Simulation summary

We ran HSE12s on Ga<sub>5</sub>AlCo<sub>4</sub>Pt<sub>2</sub> (space group I4/mmm) and found that its N(E) within ~0.4 eV of E<sub>F</sub> is 0.203 states/eV per atom.
We ran r²SCAN+D4 on IrEuGe<sub>3</sub> (space group I4mm) and found that its elastic modulus C<sub>33</sub> is 180 GPa, its elastic modulus C<sub>44</sub> is 44.7 GPa and its elastic modulus C<sub>66</sub> is 46.6 GPa.
We ran PBEsol+DMFT at 600 K with a fixed double counting, paramagnetic on Mn2Fe3Ga3 (space group Cm) (double counting: fixed, bands: pbesol, kelvin: 600) and found that its DMFT bandgap E<sub>g</sub> in the PM phase is 0.0 eV, its largest dynamically screened local magnetic moment along a single axis in the paramagnetic phase (DMFT) is 3.12 μB and its maximum instantaneous local moment along a single axis (DMFT) is 3.39 μB.
When Al<sub>2</sub>Ru<sub>3</sub>Ge<sub>2</sub> (space group I4/mmm) is calculated with DFT (r2SCAN), the shear elastic modulus is 108 GPa and the Young's modulus is 275 GPa.
We ran optPBE-vdW on NiSiGe (space group F-43m) (on the lattice of NiAlGe) and found that its N(E) within ~0.2 eV of E<sub>F</sub> is 0.359 states/eV per atom, its average Fermi velocity is 7.722 10⁵ m/s, its maximum local spin moment is 0.000 μB, its polarization-averaged intraband plasma energy is 6.307 eV and its (ρλ)_avg over directions is 10.41 10⁻¹⁶ Ω m².
When Hg<sub>3</sub>CdO<sub>4</sub> (space group Pm) (+2% biaxial strain in the (010) plane, other dimensions held) is calculated with DFT (LDA), the energy difference ΔE with respect to the unstrained lattice is 7.775 meV/atom and the direction-averaged in-plane stress σ<sub>ip</sub> (positive for tension) is 3.885 GPa.
We ran DFT (r2SCAN) on HfNa<sub>2</sub>As<sub>2</sub> (space group P-3m1) and found that its volume is 22.7 Å³/atom.
When Ag<sub>4</sub>CaCl<sub>6</sub> (space group Cm) is calculated with r²SCAN+rVV10, the calculated min. direct gap is 2.19 eV.
When NdCsO<sub>2</sub> (space group P6<sub>3</sub>/mmc) is calculated with hybrid DFT (HSE06) (remark: 4f levels left out), the calculated band gap E<sub>g</sub> is 4.25 eV.
When Hf<sub>5</sub>YN<sub>6</sub> (space group C2/m) is calculated with DFT (r2SCAN), the DOS(E<sub>F</sub>) is 0.28 per eV per atom.
We ran Boltzmann equation in r²SCAN+U on Cu<sub>3</sub>CaO<sub>4</sub> (space group Pm-3n) (temperature: 300, grain: 50) (remark: without scattering by spins) and found that its average lattice thermal conductivity at 300 K from the Boltzmann transport equation with r2SCAN+U is 17.35 W/(m·K), its κ<sub>lat</sub> along the lowest-conductivity axis (T = 300 K, BTE, r²SCAN+U) is 17.35 W/(m·K), its lattice thermal conductivity anisotropy κ<sub>max</sub>/κ<sub>min</sub> at 300 K (r2SCAN+U, BTE) is 1.00 and its average lattice thermal conductivity at 300 K for a grain size of 50 nm (r2SCAN+U) is 8.8 W/(m·K).
When BiTlBa (space group P3m1) is calculated with r²SCAN+rVV10, the electric field gradient V<sub>zz</sub> at Ba is 2.65 ×10²¹ V/m², the η of the EFG at Ba is 0.00, the size of the Ba NMR quadrupolar coupling C<sub>Q</sub> is 15.1 MHz, the frequency of the uppermost Ba NQR line is 7.56 MHz, the electric field gradient V<sub>zz</sub> at Tl is -2.99 ×10²¹ V/m² and the η of the EFG at Tl is 0.00.